Within HSE06, Cu2YKB2S6 (P-3) is found to have a unit cell volume of 279.2 Å³ and a number of formula units Z of 1.
TiLa2SrO6 (R-3) was studied in PBEsol, where its unit cell volume (hexagonal axes) equals 432.8 Å³ and its number of atoms in the cell equals 30.
AgLaSrSe3 (Cmcm) was studied in r2SCAN, where its unit cell volume (Z = 4) equals 667.3 Å³.
Within r2SCAN, MoW4N5 (P-6m2) is found to have a unit cell volume of 102.3 Å³ and a number of formula units Z of 1.
Cd2SrK2S4 (C2/m) was studied in r2SCAN, where its unit cell volume (18 atoms) equals 498.0 Å³.
AgY (Pm-3m) was studied in PET-OMAD-S (machine-learned potential), where its unit cell volume (Z = 1) equals 45.92 Å³ and its volume per atom equals 22.96 Å³.
Within revPBE, Zr2GeSi3N8 (R-3m) is found to have a unit cell volume (hexagonal axes) of 446.3 Å³, a number of formula units Z of 3 and a volume per atom of 10.63 Å³.
Within r2SCAN, Ag2CaGeS4 (I222) is found to have a unit cell volume (Z = 2) of 350.2 Å³.
Within r2SCAN, SnHf3 (I4/mmm) is found to have a unit cell volume of 173.4 Å³ and a number of atoms in the cell of 8.
Sn2Y (P6/mmm) was studied in PBEsol, where its unit cell volume equals 77.62 Å³ and its number of atoms in the cell equals 3.
Within r2SCAN, Cu2Zn2Ga (P-3m1) is found to have a unit cell volume of 71.35 Å³ and a number of formula units Z of 1.
La2PAs (P4/mmm) was studied in PBEsol, where its unit cell volume (4 atoms) equals 110.4 Å³ and its volume per atom equals 27.61 Å³.
Within HSE06, Nb2Re3 (C2/m) is found to have a unit cell volume (Z = 2) of 157.1 Å³.
Within r2SCAN, Ti2Ca3O7 (Cmc2_1) is found to have a unit cell volume (Z = 4) of 570.7 Å³.
Pt2Cu3Ga2 (R3m) was studied in r2SCAN, where its unit cell volume (hexagonal axes, Z = 3) equals 290.8 Å³.
Within PBE+D3(BJ), ScB7N8 (Amm2) is found to have a unit cell volume (Z = 2) of 306.9 Å³.